Computed values

Ba<sub>2</sub>Gd(BO<sub>3</sub>)<sub>2</sub>Cl in P2<sub>1</sub>/m by HSE06 => electronic permittivity 3.03, refractive index 1.74, birefringence 0.087, reflectance below the gap 0.073, electronic polarisability 18.9 Å³ per formula unit
CaFe<sub>3</sub>(CO<sub>3</sub>)<sub>4</sub> in R3 by HSE06 => electronic permittivity 2.99, refractive index 1.73, birefringence 0.205, reflectance below the gap 0.071, electronic polarisability 20.2 Å³ per formula unit
Ba4FeTi2O10 in Cmce by r2SCAN+U and HSE06 => electronic permittivity 4.35, ionic permittivity 21.2, refractive index 2.09, birefringence 0.074, reflectance below the gap 0.124, electronic polarisability 31.3 Å³ per formula unit
Ba<sub>5</sub>Si<sub>2</sub>N<sub>6</sub> in P2<sub>1</sub>2<sub>1</sub>2<sub>1</sub> by HSE06 => electronic permittivity 5.45, refractive index 2.34, birefringence 0.100, reflectance below the gap 0.160, electronic polarisability 35.0 Å³ per formula unit
BaZnCl<sub>4</sub> in Pbcn by HSE06 => electronic permittivity 2.86, refractive index 1.69, birefringence 0.017, reflectance below the gap 0.066, electronic polarisability 15.3 Å³ per formula unit
Cs3PuO4(OH)2·3H2O in C2/c by HSE06 => electronic permittivity 2.65, refractive index 1.63, birefringence 0.077, reflectance below the gap 0.057, electronic polarisability 24.4 Å³ per formula unit
boron subarsenide (B<sub>6</sub>As) by r2SCAN => electronic permittivity 7.40, ionic permittivity 0.35, refractive index 2.72, birefringence 0.025, reflectance below the gap 0.214, electronic polarisability 10.5 Å³ per formula unit
Ba<sub>2</sub>Si<sub>5</sub>N<sub>8</sub> in Pmn2<sub>1</sub> by r2SCAN => electronic permittivity 4.61, ionic permittivity 6.88, refractive index 2.15, birefringence 0.018, reflectance below the gap 0.133, electronic polarisability 24.6 Å³ per formula unit